Computed values

Pd5CaSe in P4/mmm; DFT (LDA); volume of the conventional unit cell (7 atoms): 113.0 Å³